DFT results

PBEsol gives W2ZrTiN4 (Pmm2) a conventional cell volume of 82.05 Å³ and a number of atoms in the cell of 8.

r2SCAN+rVV10 gives CaYGaGeO₆ (I4₁/a) a conventional cell volume of 1949 Å³, a number of atoms in the cell of 160 and a volume per atom of 12.18 Å³.

PBEsol predicts that Zr₂Ni₂GeSb (I4̄2d) has a conventional cell volume (Z = 4) of 420.7 Å³.

r²SCAN gives ScCu₃Se₃ (R3̄) a conventional cell volume (hexagonal axes) of 777.8 Å³ and a number of atoms in the cell of 42.

PBE predicts that Dy₄GaSbS₉ (Aea2) has a conventional cell volume (Z = 8) of 2665 Å³.

PBE+U gives Sr₂CaCr₂O₆ (I4/mmm) a conventional cell volume of 299.4 Å³, a number of atoms in the cell of 22 and a volume per atom of 13.61 Å³.

r2SCAN+U gives Al₂Mo₄O₉ (P3̄) a conventional cell volume of 321.9 Å³ and a number of atoms in the cell of 30.

PET-OMat-S (machine-learned potential) gives ScRuSn5 (P4/mmm) a conventional cell volume of 164.1 Å³ and a number of formula units Z of 1.

GFN1-xTB (tight binding) predicts that Sn₅SiGe₆ (P31m) has a conventional cell volume of 326.1 Å³ and a number of atoms in the cell of 12.

r2SCAN+rVV10 predicts that PdSe₂ (C2/m) has a conventional cell volume (Z = 4) of 273.2 Å³.

PET-OMAD-S (machine-learned potential) gives ZrTi5C4 (P3m1) a conventional cell volume (10 atoms) of 126.3 Å³.

HSE06+D3 predicts that CuGaO2 (I-42d) has a conventional cell volume (16 atoms) of 185.1 Å³.

rev-vdW-DF2 predicts that MgIn2Te4 (R-3m) has a conventional cell volume (hexagonal axes, Z = 3) of 726.8 Å³ and a volume per atom of 34.61 Å³.

r²SCAN predicts that CaFe₂B₂ (I4/mmm) has a conventional cell volume (Z = 2) of 130.0 Å³.

r²SCAN predicts that Ag₂CuPO₄ (P1) has a conventional cell volume (Z = 1) of 101.8 Å³.

PBEsol gives CsRbHgGeSe₄ (I4̄) a conventional cell volume (Z = 2) of 523.5 Å³.

HSEsol gives Bi₁₂In₁₉IrO₄₈ (R3̄) a conventional cell volume (hexagonal axes, 240 atoms) of 3410 Å³.

r2SCAN+U predicts that TiIrF₅ (P4/mmm) has a conventional cell volume (Z = 4) of 450.8 Å³.

HSE06 predicts that Hf₄Nb₄InSn (Cmmm) has a conventional cell volume (Z = 2) of 405.1 Å³.

AM05 gives RbLiTe (P6̄m2) a conventional cell volume (3 atoms) of 103.6 Å³.

MS2 predicts that ScAs (F4̄3m) has a conventional cell volume of 228.5 Å³, a number of atoms in the cell of 8 and a volume per atom of 28.56 Å³.

PET-OMAD-S (machine-learned potential) predicts that InGaO₂ (R3̄m) has a conventional cell volume (hexagonal axes) of 152.9 Å³, a number of atoms in the cell of 12 and a volume per atom of 12.75 Å³.

PBE gives CSi₂O₆ (C222) a conventional cell volume of 212.8 Å³ and a number of atoms in the cell of 18.

GFN1-xTB (tight binding) gives B2PAs (Cm) a conventional cell volume (24 atoms) of 300.5 Å³.

LDA predicts that Y2InGaSe6 (P-6m2) has a conventional cell volume (10 atoms) of 262.6 Å³.

HSE06+D3 predicts that Ba₄Ru₃O₁₀ (Cmce) has a conventional cell volume (Z = 4) of 964.9 Å³ and a volume per atom of 14.19 Å³.

r2SCAN+rVV10 gives CaF2-type PtAl₂ a conventional cell volume (Z = 4) of 204.6 Å³.

r²SCAN predicts that BaV₂P₂ (I4/mmm) has a conventional cell volume of 197.4 Å³ and a number of formula units Z of 2.

r2SCAN+rVV10 predicts that ThPtAuGe₂ (I4mm) has a conventional cell volume (Z = 2) of 199.0 Å³.

SevenNet-l3i5 (machine-learned potential) gives CaPd₂SiP (I4mm) a conventional cell volume (10 atoms) of 172.9 Å³ and a volume per atom of 17.29 Å³.

PBEsol gives NiCu (Pm-3m) a conventional cell volume of 21.62 Å³, a number of atoms in the cell of 2 and a volume per atom of 10.81 Å³.

BEEF-vdW gives rutile VO₂ (P4₂/mnm) a conventional cell volume (6 atoms) of 60.46 Å³.